formula	space group	functional	bulk modulus B [GPa]	measured
orthorhombic SO2	Aea2	r²SCAN+rVV10	12	-
triclinic Pr3CBr5	P-1	r²SCAN+rVV10	24	-
tetragonal Hf4CuZn	P4/mmm	r2SCAN	123	-
monoclinic Rb2TaF2Br4	C2/m	PBEsol	10	-
Zn2SiTe4	I-4	r²SCAN+rVV10	40	-
rhombohedral Ta2W2O11	R-3m	r²SCAN+rVV10	59	-
hexagonal CrH	P63/mmc	PBE+U	73	bulk modulus 248 GPa (298 K, DAC XRD compression)
tetragonal LiZn2AlO4	I-42m	PBEsol	121	-
monoclinic V5Se8	C2/m	r2SCAN	64	-
monoclinic ordered Hf0.5Ti0.5TaSi4	P2	PET-OMat-S (machine-learned potential)	159	-
triclinic MnV2TeO7	P-1	r2SCAN	70	-
tetragonal ScTaNi4Al2	P4/mmm	r2SCAN	167	-
tetragonal TiVCu	P4/nmm	r2SCAN	127	-
monoclinic AgCo(SeO3)2	P21/c	r²SCAN+U	77	-
MnCoZn	I4mm	r2SCAN	130	-
MgRh5	P-62m	MACE-MPA-0 (machine-learned potential)	192	-
orthorhombic Ba2ZnSb	Amm2	r²SCAN+rVV10	29	-
orthorhombic DyNiAl4	Cmcm	r2SCAN	101	-
La6Pd13Cd4	Im-3m	r2SCAN	98	-
Ba6SnGeO2	Fm-3m	AM05	41	-
Co2Pd3	R-3m	r2SCAN	175	-
tetragonal TiPt6Sb	P4/mmm	r2SCAN	222	-
orthorhombic Sr3MgGe2	Ibam	r2SCAN	31	-
cubic YPdCuSn	F-43m	r2SCAN	108	-